First-principles data

With HSE06+D3(BJ), we obtain for Zr3SnSSe7 (P3m1) a conventional cell volume of 283.8 Å³, a number of atoms in the cell of 12 and a volume per atom of 23.65 Å³.